[r²SCAN] gallium orthoniobate (space group C2/m, monoclinic), neutral point defect Va_Ga, Ga-rich conditions: defect formation enthalpy ΔHf = 9.6 eV
[r²SCAN] CaPd3Sn2 (space group P6/mmm, hexagonal): main component Vzz of the EFG tensor at Ca = 1.26 ×10²¹ V/m², calcium electric field gradient (EFG) asymmetry parameter = 0.00, Ca quadrupolar coupling constant CQ (absolute value) = 1.24 MHz, highest nuclear quadrupole resonance frequency of calcium = 0.265 MHz, main component Vzz of the EFG tensor at Pd = -3.47 ×10²¹ V/m², palladium electric field gradient (EFG) asymmetry parameter = 0.69